Computed values

formula & symmetry & functional & remark & result \\
\hline
ZnMg2 & I4/mcm & HSE12s+SOC & - & cell volume (12 atoms) 243.3 Å³; volume per atom 20.28 Å³ \\
Ag$_{5}$Ti & P4/mmm, No. 123 & r²SCAN & doubtful: a missing or small moment may come from starting with too little spin, or none & volume of the unit cell 103.0 Å³; number of formula units Z 1 \\
MoW$_{7}$Ca$_{7}$RaO$_{32}$ & P1, No. 1 & r²SCANh & - & unit cell volume 649.4 Å³; number of formula units Z 1; volume per atom 13.53 Å³ \\
YLa$_{4}$Te$_{5}$ & I4/m, No. 87 & r²SCAN+rVV10 & - & unit cell volume 654.8 Å³; number of formula units Z 2 \\
Sc4MgRuGa2 & R-3m & r²SCAN & - & cell volume (hexagonal axes) 450.7 Å³; number of atoms in the cell 24 \\
GaPdHf & P-6m2, No. 187 & r²SCAN & - & unit cell volume 50.73 Å³; number of formula units Z 1 \\
Ni4InSn2Sb & I4/mmm & r²SCAN & - & unit cell volume 283.3 Å³; number of atoms in the cell 16 \\
In$_{3}$N$_{2}$As & Cm, No. 8 & r²SCAN & - & conventional cell volume (Z = 2) 228.8 Å³; volume per atom 19.06 Å³ \\
Ir$_{2}$Ti$_{3}$Si$_{3}$ & P-62m, No. 189 & PET-OMAD-S (machine-learned potential) & - & conventional cell volume (Z = 1) 119.5 Å³; volume per atom 14.93 Å³ \\
Heusler AlMn$_{2}$V & Fm-3m, No. 225 & r²SCAN & doubtful & unit cell volume (16 atoms) 222.0 Å³ \\
Ag2HgGeS3Se & Cm & r²SCAN & - & cell volume V (Z = 2) 382.1 Å³ \\
GaLa$_{2}$Ge$_{2}$ & C2/c, No. 15 & r²SCAN & - & unit cell volume 490.6 Å³; number of formula units Z 4; volume per atom 24.53 Å³ \\